DFT results

Formula, Symmetry, System, Functional, Result, measured
InB3O6, C2, -, "r2SCAN, harmonic", ratio of the lowest phonon gap's upper edge to its lower (1 if there is no gap) by r2SCAN 1.07; zero-point energy by r2SCAN 115.8 meV per atom; vibrational entropy at 298 K by r2SCAN 138 J/(mol K), -
MgGeO2(OH)2, Cm, -, "r2SCAN+rVV10, harmonic", ratio of the lowest phonon gap's upper edge to its lower (1 if there is no gap) by r2SCAN 1.42; zero-point energy by r2SCAN 135.2 meV per atom; vibrational entropy at 298 K by r2SCAN 86.4 J/(mol K), -
stannite-type Cu2HgSnSe4, -, -, "r2SCAN, harmonic", ratio of the lowest phonon gap's upper edge to its lower (1 if there is no gap) by r2SCAN 1.14; zero-point energy by r2SCAN 23.7 meV per atom; vibrational entropy at 298 K by r2SCAN 335.2 J/(mol K), -
Na2RhF6, P-31m, -, "harmonic phonons (r2SCAN, with PBEsol+U's Born charges)", ratio of the lowest phonon gap's upper edge to its lower (1 if there is no gap) by r2SCAN 1.2; zero-point energy by r2SCAN 50.2 meV per atom; vibrational entropy at 298 K by r2SCAN 225.9 J/(mol K); harmonic heat capacity at 298 K by r2SCAN 190.8 J/(mol K), -
PtCr2O8, C2/m, -, "r2SCAN+rVV10, harmonic", ratio of the lowest phonon gap's upper edge to its lower (1 if there is no gap) by r2SCAN 1.04; zero-point energy by r2SCAN 81.3 meV per atom; vibrational entropy at 298 K by r2SCAN 202 J/(mol K), -
Ag2MgSiS4, Pc, -, "r2SCAN+rVV10, harmonic", ratio of the lowest phonon gap's upper edge to its lower (1 if there is no gap) by r2SCAN 1.32; zero-point energy by r2SCAN 42.4 meV per atom; vibrational entropy at 298 K by r2SCAN 256.0 J/(mol K), -
CuS2, C2/m, -, "r2SCAN+rVV10, harmonic", ratio of the lowest phonon gap's upper edge to its lower (1 if there is no gap) by r2SCAN 1.7; zero-point energy by r2SCAN 38.8 meV per atom; vibrational entropy at 298 K by r2SCAN 90.9 J/(mol K), -
Sc2PdSi3, P6_3/mmc, -, "r2SCAN, harmonic", ratio of the lowest phonon gap's upper edge to its lower (1 if there is no gap) by r2SCAN 1.12; zero-point energy by r2SCAN 44.2 meV per atom; vibrational entropy at 298 K by r2SCAN 157.2 J/(mol K), -
tetragonal zirconium oxide sulfide (ZrOS), -, -, "r2SCAN, harmonic", ratio of the lowest phonon gap's upper edge to its lower (1 if there is no gap) by r2SCAN 1; zero-point energy by r2SCAN 58.5 meV per atom; vibrational entropy at 298 K by r2SCAN 59.4 J/(mol K), -
potassium metazirconate (K2ZrO3), Cmc2_1, -, "r2SCAN+rVV10, harmonic", ratio of the lowest phonon gap's upper edge to its lower (1 if there is no gap) by r2SCAN 1.02; zero-point energy by r2SCAN 51.1 meV per atom; vibrational entropy at 298 K by r2SCAN 158.4 J/(mol K), -
In2SbP, R3m, -, "r2SCAN, harmonic", ratio of the lowest phonon gap's upper edge to its lower (1 if there is no gap) by r2SCAN 1.06; zero-point energy by r2SCAN 28.6 meV per atom; vibrational entropy at 298 K by r2SCAN 154.4 J/(mol K), -
SrAu3Ga4, P4/mmm, -, "r2SCAN, harmonic", ratio of the lowest phonon gap's upper edge to its lower (1 if there is no gap) by r2SCAN 1; zero-point energy by r2SCAN 20.2 meV per atom; vibrational entropy at 298 K by r2SCAN 356.8 J/(mol K), -
BiZn8Sc15O32, R-3m, -, "r2SCAN, harmonic", ratio of the lowest phonon gap's upper edge to its lower (1 if there is no gap) by r2SCAN 1.05; zero-point energy by r2SCAN 64.3 meV per atom; vibrational entropy at 298 K by r2SCAN 1030 J/(mol K), -
fluorite-type copper dialuminide (CuAl2), -, -, "r2SCAN+rVV10, harmonic", ratio of the lowest phonon gap's upper edge to its lower (1 if there is no gap) by r2SCAN 1; zero-point energy by r2SCAN 43.6 meV per atom; vibrational entropy at 298 K by r2SCAN 74.1 J/(mol K), -
Ni2BeSi, P21, -, "r2SCAN, harmonic", ratio of the lowest phonon gap's upper edge to its lower (1 if there is no gap) by r2SCAN 1.03; zero-point energy by r2SCAN 56.3 meV per atom; vibrational entropy at 298 K by r2SCAN 80.4 J/(mol K), -
Mg32GeSi15, Im-3m, element: Ge, "r2SCAN, harmonic", ratio of the lowest phonon gap's upper edge to its lower (1 if there is no gap) by r2SCAN 1; zero-point energy by r2SCAN 42.5 meV per atom; vibrational entropy at 298 K by r2SCAN 1210 J/(mol K); mean frequency of Ge's vibrations by r2SCAN 152 cm⁻¹; mean force constant of Ge by r2SCAN 112 N/m; root-mean-square displacement of Ge along one axis at 0 K by r2SCAN 0.0419 Å, -
tantalum(III) nitride (TaN), Pm, -, "r2SCAN, harmonic", ratio of the lowest phonon gap's upper edge to its lower (1 if there is no gap) by r2SCAN 1.73; zero-point energy by r2SCAN 72.6 meV per atom; vibrational entropy at 298 K by r2SCAN 35.2 J/(mol K), "TaN (phase not stated): standard entropy = 41.8 J/(mol K) (single crystal, 298 K)"
Ti2ZnGe3, Amm2, -, "r2SCAN, harmonic", ratio of the lowest phonon gap's upper edge to its lower (1 if there is no gap) by r2SCAN 1; zero-point energy by r2SCAN 33.7 meV per atom; vibrational entropy at 298 K by r2SCAN 186.6 J/(mol K), -
Be15In2Ge15N32, P1, -, "r2SCAN, harmonic", ratio of the lowest phonon gap's upper edge to its lower (1 if there is no gap) by r2SCAN 1.23; zero-point energy by r2SCAN 97.3 meV per atom; vibrational entropy at 298 K by r2SCAN 710 J/(mol K), -
half-Heusler ZrRhSb, -, -, "r2SCAN, harmonic", ratio of the lowest phonon gap's upper edge to its lower (1 if there is no gap) by r2SCAN 1; zero-point energy by r2SCAN 30.7 meV per atom; vibrational entropy at 298 K by r2SCAN 97.8 J/(mol K), -
LaV3O9, P2_1/m, -, "r2SCAN+rVV10, harmonic", ratio of the lowest phonon gap's upper edge to its lower (1 if there is no gap) by r2SCAN 1.06; zero-point energy by r2SCAN 75.2 meV per atom; vibrational entropy at 298 K by r2SCAN 255 J/(mol K), -
Ag2SiS3, P2_1/c, element: Ag, "r2SCAN, harmonic", ratio of the lowest phonon gap's upper edge to its lower (1 if there is no gap) by r2SCAN 1.06; zero-point energy by r2SCAN 39.2 meV per atom; vibrational entropy at 298 K by r2SCAN 213.6 J/(mol K); mean frequency of Ag's vibrations by r2SCAN 65 cm⁻¹; mean force constant of Ag by r2SCAN 41 N/m; root-mean-square displacement of Ag along one axis at 0 K by r2SCAN 0.0574 Å, -
VSbO5, Cc, -, "r2SCAN, harmonic", ratio of the lowest phonon gap's upper edge to its lower (1 if there is no gap) by r2SCAN 1.03; zero-point energy by r2SCAN 73.4 meV per atom; vibrational entropy at 298 K by r2SCAN 144.9 J/(mol K), -
B3C17, R-3, -, "r2SCAN, harmonic", ratio of the lowest phonon gap's upper edge to its lower (1 if there is no gap) by r2SCAN 1.01; zero-point energy by r2SCAN 167.6 meV per atom; vibrational entropy at 298 K by r2SCAN 64 J/(mol K), -
orthorhombic-I hafnium(IV) oxide (HfO2), -, -, "r2SCAN, harmonic", ratio of the lowest phonon gap's upper edge to its lower (1 if there is no gap) by r2SCAN 1; zero-point energy by r2SCAN 68.6 meV per atom; vibrational entropy at 298 K by r2SCAN 55.5 J/(mol K), HfO2 (phase not stated): standard entropy = 59.3 J/(mol K) (298 K)
BaAl2O(BO3)2, R32, -, "r2SCAN, harmonic", ratio of the lowest phonon gap's upper edge to its lower (1 if there is no gap) by r2SCAN 1.09; zero-point energy by r2SCAN 98.7 meV per atom; vibrational entropy at 298 K by r2SCAN 211 J/(mol K), -
ZrTi2O, Cmmm, -, "r2SCAN, harmonic", ratio of the lowest phonon gap's upper edge to its lower (1 if there is no gap) by r2SCAN 1.05; zero-point energy by r2SCAN 51.0 meV per atom; vibrational entropy at 298 K by r2SCAN 89.2 J/(mol K), -
PbGeTe2, R3m, -, "r2SCAN+rVV10, harmonic", ratio of the lowest phonon gap's upper edge to its lower (1 if there is no gap) by r2SCAN 1; zero-point energy by r2SCAN 15.3 meV per atom; vibrational entropy at 298 K by r2SCAN 200.0 J/(mol K), -
CaAl2O4, P21/c, -, "r2SCAN, harmonic", ratio of the lowest phonon gap's upper edge to its lower (1 if there is no gap) by r2SCAN 1.07; zero-point energy by r2SCAN 81.9 meV per atom; vibrational entropy at 298 K by r2SCAN 112.7 J/(mol K), standard entropy = 114 J/(mol K) (298 K)
LaRhSe3, Pnma, -, "r2SCAN, harmonic", ratio of the lowest phonon gap's upper edge to its lower (1 if there is no gap) by r2SCAN 1; zero-point energy by r2SCAN 27.5 meV per atom; vibrational entropy at 298 K by r2SCAN 179.5 J/(mol K), -
Sc2OSe2, C2/m, -, "r2SCAN+rVV10, harmonic", ratio of the lowest phonon gap's upper edge to its lower (1 if there is no gap) by r2SCAN 1.06; zero-point energy by r2SCAN 43.0 meV per atom; vibrational entropy at 298 K by r2SCAN 136.0 J/(mol K), -
Sr2La2O5, C2/c, -, "r2SCAN, harmonic", ratio of the lowest phonon gap's upper edge to its lower (1 if there is no gap) by r2SCAN 1; zero-point energy by r2SCAN 43.2 meV per atom; vibrational entropy at 298 K by r2SCAN 250.2 J/(mol K), -